{"formula": "Rb3Cu2Br2Cl5", "sg": "I4/mmm", "xc": "r2SCAN+rVV10", "E_f [eV/atom]": -1.48}
{"formula": "Bi3Mg3La", "sg": "R-3, rhombohedral", "case": "substitutional Al impurity at the Mg site (Al_Mg)", "xc": "r2SCAN+rVV10 with HSE06 band edges", "remark": "further charges may be stable", "transition level ε(+1/0) measured from the VBM [eV]": 0.96, "transition level ε(+1/0) measured down from the CBM [eV]": 0.08}
{"formula": "Sc3RuC4 on AlGaN2(0001)", "xc": "r2SCAN with HSE06 band edges", "remark": "this method failed its lab check", "n-type SBH [eV]": 0.17, "p-type SBH [eV]": 4.01}
{"formula": "CaGe2O5 (100) [P-1] with a Mo3Ga (100) [Pm-3n] overlayer", "xc": "r2SCAN+rVV10", "d_min (film–substrate) [Å]": 2.04, "dipole-induced potential shift at the interface [eV]": -2.35}
{"formula": "ScLuRb2S4", "sg": "P-3m1, trigonal", "xc": "r2SCAN+rVV10", "magnitude of CQ(Lu) [MHz]": 210, "maximum lutetium nuclear quadrupole resonance (NQR) frequency [MHz]": 45.0, "electric field gradient Vzz at Sc [×10²¹ V/m²]": 0.89, "EFG asymmetry parameter η at the Sc site": 0.00, "magnitude of CQ(Sc) [MHz]": 4.74, "maximum scandium nuclear quadrupole resonance (NQR) frequency [MHz]": 1.02}
{"formula": "MnCs2F6", "sg": "Fm-3m, cubic", "xc": "r2SCAN+U", "saturation magnetic polarisation Js [T]": 0.20}
{"formula": "Sn2AuNiPd4", "sg": "Pmmm, orthorhombic", "xc": "HSE06", "calculated energy band gap [eV]": 0.00}
{"formula": "CsZnCmS3", "sg": "Cmcm, orthorhombic", "xc": "r2SCAN+rVV10", "net magnetisation [μB per formula unit]": 0.00}
{"formula": "Cd7MgTe8", "sg": "F-43m, cubic", "xc": "r2SCAN+rVV10", "energy above hull (E_hull) [meV atom⁻¹]": 1, "cohesion energy [eV/atom]": 2.53, "density [g/cc]": 5.52, "formation energy with SOC [eV/atom]": -0.572}
{"formula": "NaBiC2O6", "sg": "Pmc21, orthorhombic", "xc": "r²SCAN", "number of electrons in occupied 6s states per Bi atom": 1.9, "mean energy of the filled bismuth 6s states measured from the valence band edge [eV]": -8.31, "number of electrons in occupied 6p states per Bi atom": 1.2, "mean energy of the filled bismuth 6p states measured from the valence band edge [eV]": -4.14, "number of electrons in occupied 2p states per C atom": 1.4, "mean energy of the filled carbon 2p states measured from the valence band edge [eV]": -5.81}
{"formula": "NiMnV6", "sg": "Pm-3, cubic", "xc": "r²SCAN", "stiffness coefficient c11 [GPa]": 352, "stiffness coefficient c12 [GPa]": 95.2, "stiffness coefficient c44 [GPa]": 87.3}
{"formula": "zircon-type VGdO4", "xc": "r²SCAN", "highest phonon frequency ω_max [1/cm]": 958, "ωLO,max at Γ [1/cm]": 949, "average phonon frequency [1/cm]": 379, "Debye temperature from the mean lattice vibrational frequency [K]": 726, "max. phononic bandgap width [1/cm]": 265, "zero-point vibrational energy (ZPVE) [meV atom⁻¹]": 70.4}
{"formula": "amorphous Si–Ta–Mg–Al–O–N (21.2 at.% Si, 7.4 at.% Ta, 5.6 at.% Mg, 3 at.% Al, 46.5 at.% O and 16.3 at.% N)", "xc": "r²SCAN", "remark": "a learned potential made the glass", "formation energy E_f [eV/atom]": -2.394}
{"formula": "amorphous Si18.2P9.7Ba5.7O66.4", "xc": "r2SCAN+rVV10", "remark": "a learned potential made the glass", "Cahill–Pohl κ_min at 300 K [W/mK]": 0.84, "κ_min (Cahill-Pohl, high-T limit) [W/mK]": 0.91, "longitudinal acoustic velocity [km/s]": 4.59, "transverse speed of sound [km/s]": 2.67}
{"formula": "Sr2GaTaO6", "sg": "I4/m", "case": "La on Sr's site", "xc": "r2SCAN, against HSE06's band edges", "depth of the donor charge transition level from the CBM [eV]": 0.82, "deepest defect level measured from the nearest band edge [eV]": 0.82}
{"formula": "MnTi3O8", "sg": "P63mc", "xc": "r2SCAN+U", "dE_g/dP [meV/GPa]": 18.3, "calculated hydrostatic deformation potential of the gap (dE_g/dlnV) [eV]": -2.67, "calculated derivative of the smallest direct gap with respect to ln V [eV]": -4.06, "d ln M/d ln V": 0.67, "bulk modulus B [GPa]": 145}
{"formula": "BaCuO4", "sg": "P-1, triclinic", "case": "at 300 K", "xc": "r²SCAN", "lattice thermal conductivity (kL) [W/mK]": 2.7, "isotope-pure lattice thermal conductivity (LTC) [W/mK]": 2.7, "phonon thermal conductivity κph in grains of size 100 nm [W/mK]": 2.0, "lattice thermal diffusivity [mm²/s]": 1.2, "volumetric heat capacity at constant volume [MJ/(m³ K)]": 2.20}
{"formula": "Sr3B2S6", "sg": "C2/c, monoclinic", "case": "H interstitial (H_i), in the growth that favours it most", "xc": "r2SCAN with HSE06 band edges", "defect formation energy at mid-gap [eV]": 1.24}
{"formula": "Cu5ZnAl", "sg": "Cmcm", "xc": "r²SCAN", "density of states at the Fermi level [per eV per atom]": 0.28}
{"formula": "Sr8BaAs6", "sg": "R-3, rhombohedral", "xc": "r2SCAN+rVV10", "remark": "has imaginary modes", "maximum imaginary frequency in the phonon spectrum (given as negative) [1/cm]": -11, "highest phonon frequency ω_max [1/cm]": 200, "ωLO,max at Γ [1/cm]": 200}
{"formula": "MoWNb3", "sg": "C2/m, monoclinic", "xc": "r²SCAN", "bulk modulus [GPa]": 219}
{"formula": "Na5HfAs3", "sg": "P21/c", "xc": "r²SCAN", "calculated minimum direct band gap [eV]": 1.25, "calculated fundamental gap including spin–orbit effects [eV]": 1.22}
{"formula": "4H-SiC", "sg": "P63mc", "case": "S on C's site next to Si on C's site", "xc": "r²SCAN", "transition level ε(+2/+1) measured from the VBM [eV]": 2.09, "transition level ε(+1/0) measured from the VBM [eV]": 2.34}
{"formula": "MgCd2S3", "sg": "P63mc, hexagonal", "xc": "PBEsol", "mean atomic volume [A^3/atom]": 24.0}